| Formula | Symmetry | Functional | Gravimetric heat capacity (T = 300 K) [J/g·K] |
|---|---|---|---|
| AgBaAs | No. 194 | r2SCAN+rVV10 | 0.233 |
| germanium ditelluride | No. 122 | r2SCAN+rVV10 | 0.220 |
| Zn2TeSe | P-4m2 | r2SCAN+rVV10 | 0.285 |
| C40 chromium disilicide | - | DFT-r2SCAN | 0.565 |
| Li8TaNb7O24 | R3 | DFT-r2SCAN | 0.607 |
| wurtzite-derived beryllium silicon nitride | - | DFT-r2SCAN | 0.785 |
| CaGe₂O₅ | No. 55 | DFT-r2SCAN | 0.548 |
| HfZrO4 | Cmmm | DFT-r2SCAN | 0.349 |
| PbZrO3 | Pbam | DFT-r2SCAN | 0.304 |
| brookite (titanium dioxide) | - | DFT-r2SCAN | 0.702 |
| Zn₇MgO₈ | No. 8 | DFT-r2SCAN | 0.521 |
| strontium yttrium oxide | No. 62 | DFT-r2SCAN | 0.451 |
| ZrGeO4 | I41/a | DFT-r2SCAN | 0.474 |